Simulation summary

InAg2SnBi (C2/m, no. 12) | DFT-HSE06 | calculated electronic band gap 0.0 eV
Am2Pd2Zn (Immm) | DFT-r2SCAN | Js 1.53 T | spin polarization of the density of states at the Fermi level 36 %